First-principles data

cubic Cu4 Sc1 Zn1 (space group F-43m, cubic) by DFT-PBE -> unit cell volume (24 atoms) 336.2 Å³
AgGe2Br5 (space group C2/m) by r²SCAN+rVV10 -> unit cell volume 457.6 Å³, number of formula units Z 2, volume per atom 28.60 Å³
rhombohedral Ag2 Ni3 Pt2 (space group R-3m, rhombohedral) by r²SCAN+rVV10 -> unit cell volume (hexagonal axes) 289.0 Å³, number of formula units Z 3
orthorhombic Ba1 Ge2 Mg4 (space group Cmmm, orthorhombic) by DFT-PBEsol -> unit cell volume (14 atoms) 333.3 Å³
orthorhombic Co3 Pd5 (space group Pmm2, orthorhombic) by SevenNet-0 (machine-learned potential) -> unit cell volume 112.5 Å³, number of formula units Z 1
cubic Cd1 Ge1 V6 (space group Pm-3, cubic) by DFT-PBEsol -> unit cell volume 110.7 Å³, number of atoms in the cell 8, volume per atom 13.83 Å³
monoclinic Mg1 O2 Zn1 (space group Cm, monoclinic) by MACE-MPA-0 (machine-learned potential) -> unit cell volume (16 atoms) 196.0 Å³
tetragonal Ge1 In1 Pd5 (space group P4/mmm, tetragonal) by optB88-vdW -> unit cell volume 115.7 Å³, number of formula units Z 1, volume per atom 16.52 Å³
orthorhombic germanium(II) sulfide (space group Pmma, orthorhombic) by DFT (LDA) -> unit cell volume 100.4 Å³, number of formula units Z 2, volume per atom 25.09 Å³
Sm2O3 (space group C2/m) by DFT (r2SCAN) -> unit cell volume 448.8 Å³, number of atoms in the cell 30, volume per atom 14.96 Å³
tetragonal Cu2 S4 Ti1 Zn1 (space group P-42m, tetragonal) by r²SCAN+rVV10 -> unit cell volume 149.6 Å³, number of formula units Z 1, volume per atom 18.70 Å³
lutetium cobalt oxide perovskite (space group Pnma, orthorhombic) by DFT (r2SCAN) -> unit cell volume 198.2 Å³, number of atoms in the cell 20, volume per atom 9.910 Å³
tetragonal Cs2 Hg1 O2 (space group I4/mmm, tetragonal) by PBE+D3 -> unit cell volume (10 atoms) 294.7 Å³
orthorhombic Ag6 In1 Mg5 (space group Immm, orthorhombic) by r²SCAN+SOC -> unit cell volume 437.2 Å³, number of formula units Z 2
Cd2GaTaAs4 (space group Pmm2) by rev-vdW-DF2 -> unit cell volume (8 atoms) 215.1 Å³
monoclinic In1 Nb2 O8 Sb1 (space group C2, monoclinic) by DFT (r2SCAN) -> unit cell volume (24 atoms) 290.6 Å³, volume per atom 12.11 Å³
orthorhombic Ba1 In2 La2 S7 (space group Pbam, orthorhombic) by rVV10 -> unit cell volume (24 atoms) 605.3 Å³
monoclinic Hf3 La2 N6 (space group C2/m, monoclinic) by DFT (r2SCAN) -> unit cell volume 330.7 Å³, number of formula units Z 2
tetragonal Al1 As2 In2 N1 (space group I-4m2, tetragonal) by DFT-PBEsol -> unit cell volume 260.0 Å³, number of formula units Z 2
rhombohedral Hf4 Se5 Te3 (space group R3m, rhombohedral) by DFT (r2SCAN) -> unit cell volume (hexagonal axes, 36 atoms) 1022 Å³
orthorhombic molybdenum tetraboride (space group Immm, orthorhombic) by hybrid DFT (HSE06) -> unit cell volume 83.75 Å³, number of formula units Z 2, volume per atom 8.375 Å³
cubic Ag1 Na1 Te1 (space group F-43m, cubic) by DFT (r2SCAN) -> unit cell volume (Z = 4) 325.3 Å³
tetragonal Nb1 O2 P1 Sr1 (space group P4/mmm, tetragonal) by MACE-MPA-0 (machine-learned potential) -> unit cell volume 85.30 Å³, number of atoms in the cell 5
orthorhombic lead(II) titanate (space group Amm2, orthorhombic) by DFT-PBE -> unit cell volume 130.4 Å³, number of formula units Z 2, volume per atom 13.04 Å³
Zr4AuGa (space group I422) by MACE-MPA-0 (machine-learned potential) -> unit cell volume (12 atoms) 251.2 Å³
orthorhombic Ag2 F5 Li2 Na1 (space group Imm2, orthorhombic) by DFT-PBE -> unit cell volume (20 atoms) 256.1 Å³
cubic Fe1 Rh1 Te1 (space group F-43m, cubic) by DFT (r2SCAN) -> unit cell volume 225.0 Å³, number of formula units Z 4
monoclinic Pb3 Se1 Sn3 Te5 (space group P2/m, monoclinic) by DFT-PBEsol -> unit cell volume 377.1 Å³, number of formula units Z 1
orthorhombic Cu1 Li1 Mn1 S2 (space group Fdd2, orthorhombic) by DFT (r2SCAN) -> unit cell volume 707.2 Å³, number of atoms in the cell 40
trigonal Al4 As2 O9 (space group P-3c1, trigonal) by DFT (r2SCAN) -> unit cell volume (30 atoms) 348.3 Å³, volume per atom 11.61 Å³
CaSc2S4 (space group Pnma) by DFT (r2SCAN) -> unit cell volume 581.6 Å³, number of atoms in the cell 28
GeCSi2O8 (space group C2) by MACE-MPA-0 (machine-learned potential) -> unit cell volume 300.2 Å³, number of atoms in the cell 24, volume per atom 12.51 Å³